{"compound": "tetragonal BaSr2Ga", "space_group": "I4/mmm", "method": "DFT-r2SCAN", "calculated band gap [eV]": 0.00}